Computed values

compound; space group; case; method; remark; result; experimental value
CaCu2O4; I41/amd; -; HSE06; -; "calculated least direct gap 3.09 eV; calculated band gap with spin-orbit coupling 2.65 eV"; -
Rb2NaTiCl6; Immm; -; r²SCAN+U+rVV10 shifted to the HSE06 gap; -; "refractive index at long wavelengths 1.71; electronic permittivity 2.93; refractive index at 589 nm 1.74; onset of direct absorption at 1 per μm 2.89 eV; calculated onset above band gap 0.32 eV; onset of direct absorption at 10 per μm 4.84 eV"; -
amorphous Sb30Se41S29; -; -; r²SCAN+rVV10; a learned potential made the glass; "harmonic heat capacity (500 K) 0.312 J/(g K); harmonic heat capacity (600 K) 0.314 J/(g K)"; -
NaEuPS4; P21/m; -; r2SCAN; -; electron effective mass 0.91 electron masses; -
Eu2SiO4; P21/c; -; r2SCAN; -; "energy above hull 0.0 meV/atom; cohesive energy 6.14 eV/atom; density 6.79 g/cm³"; density = 6.67 g/cm³ (monoclinic, single crystal, 293 K)
ZrGe2O6; C2/c; -; r2SCAN; -; "electrons per atom (filled shells, Zr 4d) 1.7; band centre from the valence band top (filled shells, Zr 4d) -2.85 eV; electrons per atom (filled shells, Ge 4s) 0.5; band centre from the valence band top (filled shells, Ge 4s) -7.02 eV; electrons per atom (filled shells, Ge 4p) 0.9; band centre from the valence band top (filled shells, Ge 4p) -3.75 eV"; -
ScTiSb; I4/mmm; -; r2SCAN; -; "shear modulus 49.6 GPa; Young's modulus 125 GPa; Poisson ratio 0.26; density 5.59 g/cm³; hydrostatic bulk modulus 83.6 GPa; universal anisotropy index 0.75"; -
NaLiUF6; P42nm; -; r²SCAN+U; -; "other spins edge below the valence band top 3.82 eV; other spins edge above the conduction band bottom 0.65 eV"; -
Y2Ag2US6; C2/m; -; r²SCAN shifted to the HSE06 gap; -; "calculated onset above band gap 0.32 eV; onset of direct absorption at 10 per μm 4.16 eV; direct absorption at 589 nm 0.00 per μm; efficiency of an ideal solar cell 0.5 μm thick by direct absorption 6.6 %"; -
LaSnBr5; P21/m; -; r²SCAN+rVV10; -; "energy above hull 72 meV/atom; cohesive energy 3.76 eV/atom; density 4.70 g/cm³; formation energy with spin-orbit coupling -1.593 eV/atom"; -
Zn2In2GaGe; P1; (001) biaxial strain, ε = -0.8%; r2SCAN; -; volume 19.7 Å³ per atom; -
Co2N (dicobalt nitride); Pnnm; -; r2SCAN; -; "permittivity at 633 nm (ε1) -4.7; permittivity at 633 nm (ε2) 27"; -
Y5Pd2Pt; I4/mcm; -; r2SCAN; -; net spin moment (with spin-orbit coupling) 0.91 μB per formula unit; -
Ag4InBi; F-43m; -; r2SCAN; -; "elastic constant (C11) 93.8 GPa; elastic constant (C12) 68.1 GPa; elastic constant (C44) 26.4 GPa"; -
Y3PtZn3Si2; P-62m; -; r2SCAN; -; "electrons per atom (filled shells, Si 3p) 3.5; band centre from the Fermi level (filled shells, Si 3p) -2.47 eV"; -
BaFe2F7; P-1; -; r²SCAN+U; -; "elastic constant (C24) 8.9 GPa; elastic constant (C25) 6.4 GPa; elastic constant (C26) -6.0 GPa; elastic constant (C34) 1.5 GPa; elastic constant (C35) -5.1 GPa; elastic constant (C36) 4.3 GPa"; -